{"compound": "Zn3BeO4", "space_group": "Pmn2_1, #31", "method": "r2SCAN", "mean Zn on-site force constant [N/m]": 185, "mean Be on-site force constant [N/m]": 226, "mean O on-site force constant [N/m]": 232}
{"compound": "C2A", "space_group": "Fmmm, #69", "method": "r2SCAN", "mean Ca on-site force constant [N/m]": 166, "mean Al on-site force constant [N/m]": 364, "mean O on-site force constant [N/m]": 229}
{"compound": "Co(SO4)2", "space_group": "C2/m, #12", "method": "r²SCAN+U+rVV10", "mean Co on-site force constant [N/m]": 519, "mean S on-site force constant [N/m]": 1057, "mean O on-site force constant [N/m]": 354}
{"compound": "ZrRuIrGa", "space_group": "F-43m, #216", "method": "r2SCAN", "mean Zr on-site force constant [N/m]": 250, "mean Ru on-site force constant [N/m]": 193, "mean Ir on-site force constant [N/m]": 202, "mean Ga on-site force constant [N/m]": 120}
{"compound": "4H-Ag", "space_group": "P63/mmc", "method": "r2SCAN", "mean Ag on-site force constant [N/m]": 78}
{"compound": "Gd4GeO8", "space_group": "Pnma, #62", "method": "r2SCAN", "mean Gd on-site force constant [N/m]": 234, "mean Ge on-site force constant [N/m]": 566, "mean O on-site force constant [N/m]": 191}
{"compound": "ZrTeSeS", "space_group": "P2_1/m, #11", "method": "r²SCAN+rVV10", "mean Zr on-site force constant [N/m]": 171, "mean Te on-site force constant [N/m]": 99, "mean Se on-site force constant [N/m]": 120, "mean S on-site force constant [N/m]": 123}
{"compound": "NaLiNb2O4", "space_group": "P-3m1, #164", "method": "r2SCAN", "mean Na on-site force constant [N/m]": 89, "mean Li on-site force constant [N/m]": 46, "mean Nb on-site force constant [N/m]": 526, "mean O on-site force constant [N/m]": 214}
{"compound": "CsNdS2", "space_group": "P6_3/mmc, #194", "method": "r²SCAN+rVV10", "mean Cs on-site force constant [N/m]": 37, "mean Nd on-site force constant [N/m]": 125, "mean S on-site force constant [N/m]": 84}
{"compound": "KPH2S2", "space_group": "C2/c, #15", "method": "r2SCAN", "mean K on-site force constant [N/m]": 31, "mean P on-site force constant [N/m]": 526, "mean H on-site force constant [N/m]": 138, "mean S on-site force constant [N/m]": 148}
{"compound": "Au3TaTe4", "space_group": "P-43m, #215", "method": "r²SCAN+rVV10", "mean Au on-site force constant [N/m]": 84, "mean Ta on-site force constant [N/m]": 222, "mean Te on-site force constant [N/m]": 140}
{"compound": "Hf6Al6N", "space_group": "Fd-3m, #227", "method": "r2SCAN", "mean Hf on-site force constant [N/m]": 180, "mean Al on-site force constant [N/m]": 141, "mean N on-site force constant [N/m]": 159}
{"compound": "AlCrRhO6", "space_group": "P4_2nm, #102", "method": "r2SCAN", "mean Al on-site force constant [N/m]": 261, "mean Cr on-site force constant [N/m]": 296, "mean Rh on-site force constant [N/m]": 550, "mean O on-site force constant [N/m]": 244}
{"compound": "ZnRuO4", "space_group": "P2/c", "method": "r2SCAN", "mean Zn on-site force constant [N/m]": 122, "mean Ru on-site force constant [N/m]": 594, "mean O on-site force constant [N/m]": 209}
{"compound": "rocksalt silver monobromide", "method": "r2SCAN", "mean Ag on-site force constant [N/m]": 29, "mean Br on-site force constant [N/m]": 41}
{"compound": "BaGaSnH", "space_group": "P3m1, #156", "method": "r2SCAN", "mean Ba on-site force constant [N/m]": 63, "mean Ga on-site force constant [N/m]": 118, "mean Sn on-site force constant [N/m]": 105, "mean H on-site force constant [N/m]": 54}
{"compound": "anti-ThCr2Si2-type Gd2BiO2", "method": "r2SCAN", "mean Gd on-site force constant [N/m]": 195, "mean Bi on-site force constant [N/m]": 56, "mean O on-site force constant [N/m]": 174}
{"compound": "LaNi2AsN", "space_group": "Cmcm", "method": "r2SCAN", "mean La on-site force constant [N/m]": 146, "mean Ni on-site force constant [N/m]": 110, "mean As on-site force constant [N/m]": 169, "mean N on-site force constant [N/m]": 124}
{"compound": "BaBe2N2", "space_group": "I4/mcm, #140", "method": "r2SCAN", "mean Ba on-site force constant [N/m]": 103, "mean Be on-site force constant [N/m]": 262, "mean N on-site force constant [N/m]": 263}
{"compound": "strontium selenate", "space_group": "Cmcm, #63", "method": "r2SCAN", "mean Sr on-site force constant [N/m]": 107, "mean Se on-site force constant [N/m]": 975, "mean O on-site force constant [N/m]": 262}
{"compound": "TiFeIrGa", "space_group": "F-43m", "method": "r2SCAN", "mean Ti on-site force constant [N/m]": 209, "mean Fe on-site force constant [N/m]": 162, "mean Ir on-site force constant [N/m]": 255, "mean Ga on-site force constant [N/m]": 168}
{"compound": "TmZn2", "space_group": "Imma", "method": "r2SCAN", "mean Tm on-site force constant [N/m]": 87, "mean Zn on-site force constant [N/m]": 87}
{"compound": "AuF4", "space_group": "Fdd2, #43", "method": "r2SCAN", "mean Au on-site force constant [N/m]": 625, "mean F on-site force constant [N/m]": 140}
{"compound": "NbPt", "space_group": "Pmma, #51", "method": "r2SCAN", "mean Nb on-site force constant [N/m]": 173, "mean Pt on-site force constant [N/m]": 183}
{"compound": "LuBi2O4I", "space_group": "P4/mmm, #123", "method": "r2SCAN", "mean Lu on-site force constant [N/m]": 164, "mean Bi on-site force constant [N/m]": 212, "mean O on-site force constant [N/m]": 152, "mean I on-site force constant [N/m]": 45}
{"compound": "CsNaSe", "space_group": "P4/nmm, #129", "method": "r²SCAN+rVV10", "mean Cs on-site force constant [N/m]": 27, "mean Na on-site force constant [N/m]": 39, "mean Se on-site force constant [N/m]": 52}
{"compound": "NiSiSe3", "space_group": "C2/m", "method": "r²SCAN+rVV10", "mean Ni on-site force constant [N/m]": 171, "mean Si on-site force constant [N/m]": 243, "mean Se on-site force constant [N/m]": 158}
{"compound": "cesium uranyl trinitrate", "space_group": "R-3c, #167", "method": "r2SCAN", "mean Cs on-site force constant [N/m]": 28, "mean U on-site force constant [N/m]": 805, "mean N on-site force constant [N/m]": 936, "mean O on-site force constant [N/m]": 362}
{"compound": "Mg3Nb2O8", "space_group": "C2/m, #12", "method": "r2SCAN", "mean Mg on-site force constant [N/m]": 162, "mean Nb on-site force constant [N/m]": 716, "mean O on-site force constant [N/m]": 239}
{"compound": "Cs2AuH5", "space_group": "I4mm, #107", "method": "r2SCAN", "mean Cs on-site force constant [N/m]": 23, "mean Au on-site force constant [N/m]": 359, "mean H on-site force constant [N/m]": 79}
{"compound": "CdZnSe2", "space_group": "P-4m2, #115", "method": "r²SCAN+rVV10", "mean Cd on-site force constant [N/m]": 97, "mean Zn on-site force constant [N/m]": 93, "mean Se on-site force constant [N/m]": 130}
{"compound": "body-centered cubic elemental magnesium", "method": "r2SCAN", "mean Mg on-site force constant [N/m]": 50}